DFT results

Q: What does r²SCAN give for the (001) facet of Sr-Au-Sn compound SrAu₂Sn₂ [P4/nmm, No. 129] (top layer half a layer of Au, then Sn)?
A: The mean in-plane tensile surface stress is 0.8 N/m.

Q: What does r²SCAN give for the (110) surface of AgSnF5 [C2/c] (ending in Ag over F)?
A: The mean in-plane tensile surface stress is 0.0 N/m.

Task: estimate the r²SCAN+U result for the (001) Ruddlesden-Popper Sr₂MnO₄ surface (top layer O, then Sr).
Answer: mean in-plane tensile surface stress 1.5 N/m

Task: estimate the r²SCAN result for the (100) facet of ZrMoN₂ (zirconium molybdenum nitride) [Pnma, No. 62] (top layer Zr, then N, N and Mo).
Answer: mean in-plane tensile surface stress 1.3 N/m

Task: estimate the r²SCAN result for the (100) surface of Ca3Ga3Al2 [Cmcm] (ending in Ca3Ga3Al2 over Ca3Ga3Al2).
Answer: mean in-plane tensile surface stress 0.8 N/m

Task: estimate the r²SCAN+rVV10 result for the (100) surface of C2H8Cl2CuN4 [C2/c] (ending in H over H, C, H, H and H).
Answer: mean in-plane tensile surface stress 0.1 N/m

Task: estimate the r²SCAN result for the (001) facet of NbMn₂P₁₂ (niobium manganese phosphide) [C2/c, No. 15] (top layer P, then Mn).
Answer: mean in-plane tensile surface stress 0.8 N/m

Task: estimate the r²SCAN result for the (110) NiAsSe surface [P2₁3, No. 198] (top layer half a layer of Se, then Ni₂AsSe).
Answer: mean in-plane tensile surface stress 1.0 N/m

Task: estimate the r²SCAN result for the (01-12) surface of Sr2Pd3Ge [R-3m] (ending in half a plane of PdGe over Sr).
Answer: mean in-plane tensile surface stress 1.6 N/m

Task: estimate the r²SCAN+rVV10 result for the (100) facet of Ba₂YInTe₅ (barium yttrium indium telluride) [Cmc2₁, No. 36] (top layer half a layer of Ba₂YInTe₅, then Ba₂YInTe₅).
Answer: mean in-plane tensile surface stress 0.2 N/m

Task: estimate the r²SCAN result for the (101) facet of Mg-Zr compound Mg₇Zr [I4/mmm, No. 139] (top layer half a layer of Mg, then Mg, Mg, Mg and Zr).
Answer: mean in-plane tensile surface stress 0.3 N/m

Task: estimate the r²SCAN+rVV10 result for the (011) C₅H₁₀N₇NaO₂ surface [P1̄, No. 2] (top layer H (out of NaC₃H₂N), then H (out of CH₂), H (out of HN), CO (out of CNO), N, H, N (out of CNO), N (out of HN), CH (out of CH₂), NaC₃HN (out of NaC₃H₂N) and HN).
Answer: mean in-plane tensile surface stress 0.1 N/m

Task: estimate the r²SCAN result for the (100) facet of silver diphosphide (AgP₂) [P2₁/c, No. 14] (top layer Ag, then P).
Answer: mean in-plane tensile surface stress -0.8 N/m

Task: estimate the r²SCAN result for the (110) facet of tantalum monohydride (TaH) [Cccm, No. 66] (top layer half a layer of Ta, then TaH₂).
Answer: mean in-plane tensile surface stress 2.0 N/m

Task: estimate the r²SCAN+rVV10 result for the (001) surface of LiLaBi2 [P4/nmm] (ending in half a plane of Bi over La).
Answer: mean in-plane tensile surface stress 0.6 N/m

Q: What does r²SCAN+rVV10 give for the (110) cubic germanium telluride surface (top layer GeTe, then GeTe)?
A: The mean in-plane tensile surface stress is 0.2 N/m.

Q: What does r²SCAN give for the (100) facet of YRhB₄ (yttrium rhodium boride) [Pbam, No. 55] (top layer B, then B and YRhB)?
A: The mean in-plane tensile surface stress is 2.3 N/m.

Q: What does r²SCAN give for the (001) surface of NiIr [C2/m] (ending in Ni over Ir)?
A: The mean in-plane tensile surface stress is 1.0 N/m.

Task: estimate the r²SCAN result for the (111̄) wolframite-type indium vanadate surface (top layer 2 O, then O).
Answer: mean in-plane tensile surface stress 2.2 N/m

Task: estimate the r²SCAN+rVV10 result for the (112) surface of C16H12MnN2O4 [P-1] (ending in H (out of CH) over O (out of OH2), N, half a plane of C, H, 2 H (out of OH2), C (out of CH) and C).
Answer: mean in-plane tensile surface stress 0.2 N/m

Task: estimate the r²SCAN result for the (111) facet of LaRu₂B₂ (lanthanum ruthenium boride) [Fddd, No. 70] (top layer La, then B).
Answer: mean in-plane tensile surface stress 1.8 N/m

Q: What does r²SCAN give for the (112̄0) facet of La₃BeVS₇ (lanthanum beryllium vanadium sulfide) [P6₃, No. 173] (top layer La, then LaS₂)?
A: The mean in-plane tensile surface stress is 0.2 N/m.

Q: What does r²SCAN+rVV10 give for the (001) ordered Mg₀.₄Cd₀.₂Zn₀.₄Te surface [I4̄m2, No. 119] (top layer half a layer of Cd, then Te)?
A: The mean in-plane tensile surface stress is 0.0 N/m.

Task: estimate the r²SCAN+rVV10 result for the (110) facet of Sr₅Al₂As₆ (strontium aluminum arsenide) [Pbam, No. 55] (top layer Al, then As).
Answer: mean in-plane tensile surface stress 1.4 N/m